Computed values

1. Mg₄HfPd₅ (P4/mmm): r²SCAN energy above hull 15 meV/atom, cohesive energy 4.08 eV/atom, states at Fermi level 0.45 per eV per atom, unenhanced Sommerfeld coefficient 10.7 mJ/(mol K²), density 8.21 g/cm³, formation energy with spin-orbit coupling -0.703 eV/atom
2. Sc₂HfNbN₄ (P2/m): r²SCAN energy above hull 76 meV/atom, cohesive energy 6.92 eV/atom, states at Fermi level 0.32 per eV per atom, unenhanced Sommerfeld coefficient 6.08 mJ/(mol K²), density 7.75 g/cm³, formation energy with spin-orbit coupling -1.916 eV/atom
3. HfGa₃Al₂ (Cmmm): r²SCAN energy above hull 125 meV/atom, cohesive energy 3.85 eV/atom, states at Fermi level 0.40 per eV per atom, unenhanced Sommerfeld coefficient 5.70 mJ/(mol K²), density 7.31 g/cm³, formation energy with spin-orbit coupling -0.175 eV/atom
4. U₂Os₂Zn (Immm): r²SCAN energy above hull 0.0 meV/atom, cohesive energy 5.93 eV/atom, states at Fermi level 1.34 per eV per atom, unenhanced Sommerfeld coefficient 15.80 mJ/(mol K²), density 16.25 g/cm³, formation energy with spin-orbit coupling -0.247 eV/atom
5. RbV₂Br₆ (C2/m): r2SCAN+U+rVV10 energy above hull 43 meV/atom, states at Fermi level 0.41 per eV per atom, unenhanced Sommerfeld coefficient 8.73 mJ/(mol K²), density 3.78 g/cm³
6. Ba₂Ag₃ZnBi₄ (P4̄m2): r2SCAN+rVV10 energy above hull 33 meV/atom, cohesive energy 3.05 eV/atom, states at Fermi level 0.15 per eV per atom, unenhanced Sommerfeld coefficient 3.6 mJ/(mol K²), density 8.68 g/cm³, formation energy with spin-orbit coupling -0.451 eV/atom
7. K3CuF7 (P4/mbm): r²SCAN energy above hull 17 meV/atom, cohesive energy 3.48 eV/atom, states at Fermi level 0.61 per eV per atom, unenhanced Sommerfeld coefficient 15.8 mJ/(mol K²), density 3.16 g/cm³
8. Sr₂GaSi₂ (C2/m): r²SCAN energy above hull 70 meV/atom, cohesive energy 3.63 eV/atom, states at Fermi level 0.36 per eV per atom, unenhanced Sommerfeld coefficient 4.20 mJ/(mol K²), density 3.90 g/cm³